Simulation summary

La₆Sb₃Se₂S (C2/m) by DFT (LDA) → density of states within about 0.4 eV of the Fermi level 0.475 states/eV per atom
Na₂VS₂F (C2/m), under 16 GPa by PBEsol+SOC → density of states within about 0.4 eV of the Fermi level 0.300 states/eV per atom, largest spin moment on one atom 0.412 μB, largest orbital moment on one atom, in size 0.006 μB
Ta₂Ru₃VN₆ (P-6m2) by HISS → density of states within about 0.4 eV of the Fermi level 0.485 states/eV per atom
MgYSn2 (I-42m), neutral Mg-on-Y antisite (12-fold site), 32-atom cell by DFT-r2SCAN → density of states within about 0.4 eV of the Fermi level 0.270 states/eV per atom
Ga4Al2N5As (Cm) by DFT-PBEsol (remark: doubtful) → density of states within about 0.4 eV of the Fermi level 0.047 states/eV per atom
Mg₂MoSe₅ (Cmcm), under 15 GPa by BEEF-vdW → density of states within about 0.4 eV of the Fermi level 0.492 states/eV per atom
Ti₃SiN₂ (P6₃/mmc), aluminum atom occupying a silicon lattice site, on 1 of 8 sublattice sites by DFT-HSE06 → density of states within about 0.4 eV of the Fermi level 0.261 states/eV per atom
MoWFe₈ (Cmmm) by DFT-PBEsol (remark: doubtful: it relaxed to a cell whose proportions differ from the given one's by over 8%) → density of states within about 0.4 eV of the Fermi level 0.825 states/eV per atom, spin polarisation near the Fermi level 15.76 %, shear modulus (Hill average) 85.44 GPa, Young's modulus (Hill average) 228.5 GPa, highest zone-centre vibration of the computed cell 304.8 cm⁻¹, largest spin moment on one atom 2.456 μB
CaMgY2O8 (Cm) by DFT-PBEsol → density of states within about 0.4 eV of the Fermi level 0.742 states/eV per atom
SrIr₂Zn (R-3m), platinum atom occupying an iridium lattice site, on 1 of 16 sublattice sites by DFT-r2SCAN → density of states within about 0.4 eV of the Fermi level 0.599 states/eV per atom
CaZr₂Zn₆ (P6/mmm), neutral zinc vacancy defect, periodic cell with 27 atoms by DFT-PBEsol → density of states within about 0.4 eV of the Fermi level 0.680 states/eV per atom
MnPt₇ (I4/mmm), iron atom occupying a manganese lattice site, on 1 of 4 sublattice sites by DFT-r2SCAN → density of states within about 0.4 eV of the Fermi level 1.019 states/eV per atom, largest spin moment on one atom 4.292 μB
Fe₂TeSe₆ (P4₂/mnm) by optB88-vdW → density of states within about 0.4 eV of the Fermi level 0.867 states/eV per atom, spin polarisation near the Fermi level -12.50 %, largest spin moment on one atom 2.056 μB
Ti₂Si₂MoC₅ (R3m) by DFT-r2SCAN → density of states within about 0.4 eV of the Fermi level 0.323 states/eV per atom
SrCo₃Ga₂ (P6/mmm) by DFT-PBEsol → density of states within about 0.4 eV of the Fermi level 1.137 states/eV per atom, spin polarisation near the Fermi level -55.74 %, largest spin moment on one atom 0.856 μB
CrZn₆ (I4/mmm) by DFT-r2SCAN → density of states within about 0.4 eV of the Fermi level 0.340 states/eV per atom, largest spin moment on one atom 2.958 μB